r²SCAN+rVV10 gives 1T-titanium ditelluride in No. 164 an abs. cross section per particle volume (small sphere in water, 400–700 nm) of 15 μm²/μm³ and an abs. cross section per particle volume (small sphere in water, 700–1350 nm) of 6.5 μm²/μm³.

r²SCAN predicts that hexagonal S<sub>4</sub>Ta<sub>3</sub> in No. 176 has a density ρ of 8.30 g cm⁻³, a formation energy with respect to competing phases of 22 meV/atom, an energy of cohesion of 6.24 eV atom⁻¹ and a total density of states (TDOS) at E<sub>F</sub> of 0.44 per eV per atom.

r²SCAN gives amorphous Ge40Si23S37 (remark: a learned potential made the glass) an ε<sub>s</sub> of 11.652.

r²SCAN predicts that hexagonal CoOs<sub>7</sub> in No. 187 has a density ρ of 21.20 g cm⁻³, a formation energy with respect to competing phases of 82 meV/atom, an energy of cohesion of 7.61 eV atom⁻¹ and a total density of states (TDOS) at E<sub>F</sub> of 0.69 per eV per atom.

r²SCAN+rVV10 predicts that orthorhombic PtS<sub>3</sub>Sn in No. 62 has a product of resistivity and electron mean free path along the least favourable axis of 398 ×10⁻¹⁶ Ω m².

r²SCAN predicts that rhombohedral Pd<sub>2</sub>Pt<sub>2</sub>Rh in No. 166 has an avg. spin mag. moment per Rh (own + induced) of 1.16 Bohr magnetons, an avg. spin mag. moment per Pd (own + induced) of 0.32 Bohr magnetons and an avg. spin mag. moment per Pt (own + induced) of 0.41 Bohr magnetons.

PBEsol gives hexagonal Al<sub>6</sub>Hf<sub>2</sub>Y in No. 191 a D(E) averaged from about 0.2 eV below to about 0.2 eV above E<sub>F</sub> of 0.339 states/eV per atom, a G<sub>VRH</sub> of 72.90 GPa, a VRH Young's modulus of 177.4 GPa, an elastic stiffness c11 of 200.0 GPa, an elastic stiffness c12 of 52.82 GPa and an elastic stiffness c13 of 68.52 GPa.

r²SCAN gives a random alloy of Ta0.75W0.25 in Im-3m a mixing energy of -41.5 meV/atom, an interaction parameter of mixing Ω<sub>mix</sub> of -0.222 eV per shared site, a density ρ of 17.33 g cm⁻³ and a V/V<sub>Vegard</sub> − 1 of -0.5 %.